Compound & Method & Remark & Result \\
\hline
hexagonal ZnO(10-10)/rhombohedral ZnPdF6(01-12) & r2SCAN+rVV10 & - & work of separation per unit area 0.73 J/m²; shortest film–substrate distance 2.01 Å; interfacial dipole shift -1.54 eV \\
palmierite-type Sr3V2O8(0001)/hexagonal AgCoO2(0001) & r2SCAN+rVV10 & - & work of separation per unit area 1.43 J/m²; shortest film–substrate distance 2.17 Å; interfacial dipole shift -1.51 eV \\
orthorhombic Si2N2O(110)/cubic C(100) & r2SCAN+rVV10 & - & work of separation per unit area 3.45 J/m²; shortest film–substrate distance 1.49 Å; interfacial dipole shift -0.49 eV \\
orthorhombic Al4CO4(010)/monoclinic SrAl4O7(100) & r2SCAN+rVV10 & - & work of separation per unit area 1.31 J/m²; shortest film–substrate distance 1.73 Å; interfacial dipole shift 1.61 eV \\
Au(111)/polar orthorhombic hafnia-type HfO2(210) interface & r2SCAN+rVV10 & this method failed a lab check: a work of adhesion's change between two substrates & interface separation energy 0.950 J/m²; effective work of adhesion min(W_sep, 2γ_metal) 0.948 J/m²; Young contact angle θY 103 degrees \\
trigonal SrZn2P2(0001)/tetragonal ZrO2(101) & r2SCAN+rVV10 & - & work of separation per unit area 0.788 J/m²; shortest film–substrate distance 2.00 Å; interfacial dipole shift 0.345 eV \\
tetragonal TiAl3(101)/monoclinic SrGa4O7(100) & r2SCAN+rVV10 & this method failed a lab check: work of separation & work of separation per unit area 2.82 J/m² \\
TiN(001)/YF3(010) interface & r2SCAN+rVV10 & this method failed a lab check: a work of adhesion's change between two substrates & interface separation energy 0.46 J/m²; effective work of adhesion min(W_sep, 2γ_metal) 0.46 J/m²; Young contact angle θY 138 degrees \\
hexagonal AcCl3(11-20)/tetragonal CdZnTe2(100) [zincblende (110)] & r2SCAN+rVV10 & - & work of separation per unit area 0.24 J/m²; shortest film–substrate distance 3.10 Å; interfacial dipole shift -0.02 eV \\
cubic CoGa(110)/rhombohedral KPrS2(10-14) & r2SCAN+rVV10 & this method failed a lab check: work of separation & work of separation per unit area 0.90 J/m² \\
hexagonal BeO(11-20)/tetragonal SnO2(100) & r2SCAN+rVV10 & - & work of separation per unit area 0.79 J/m²; shortest film–substrate distance 1.71 Å; interfacial dipole shift -0.40 eV \\
Fm-3m Mg2Sn(110) on Fm-3m TbN(100), fit 2 & r2SCAN+rVV10 & - & work of separation per unit area 0.856 J/m²; shortest film–substrate distance 2.18 Å; interfacial dipole shift 1.12 eV \\